First-principles data

| crystal | functional | result |
|---|---|---|
| Ag(100)/LaN(100) | r²SCAN+rVV10 | shortest distance across the interface 2.40 Å; interfacial dipole energy 1.89 eV |
| Cmcm BaPd(010) on P63/mmc WS2(0001) | r²SCAN+rVV10 | shortest distance across the interface 3.13 Å; interfacial dipole energy -2.23 eV |
| IrSi(010)/AlN(0001)A | r²SCAN+rVV10 | shortest distance across the interface 1.74 Å; interfacial dipole energy -0.22 eV |
| Al(110)/Ge3N4(10-10), coincidence cell 2 | r²SCAN+rVV10 | shortest distance across the interface 1.81 Å; interfacial dipole energy -0.286 eV |
| ScS(100)/Li3Sb(100) | r²SCAN+rVV10 | shortest distance across the interface 2.28 Å; interfacial dipole energy 0.652 eV |
| BaNbO3(111)/InGaO3(0001) | r²SCAN+rVV10 | shortest distance across the interface 1.76 Å; interfacial dipole energy -0.39 eV |
| Pd4S(100)/Cu3NbSe4(110) | r²SCAN+rVV10 | shortest distance across the interface 2.38 Å; interfacial dipole energy -0.73 eV |
| Ir2P(110)/tetragonal PbTiO3(100) | r²SCAN+rVV10 | shortest distance across the interface 2.11 Å; interfacial dipole energy 0.488 eV |
| V2C(110)/SbI3(10-11) | r²SCAN+rVV10 | shortest distance across the interface 2.65 Å; interfacial dipole energy -0.66 eV |
| ScNiSb(100)/SrAgP(10-10) | r²SCAN+rVV10 | shortest distance across the interface 2.23 Å |
| SiO2(100) (I-42d)/CaPtO3(010) | r²SCAN+rVV10 | shortest distance across the interface 1.69 Å |
| hexagonal Co(10-10)/GaPO4(0001), coincidence cell 2 | r²SCAN+rVV10 | shortest distance across the interface 1.96 Å; interfacial dipole energy -1.17 eV |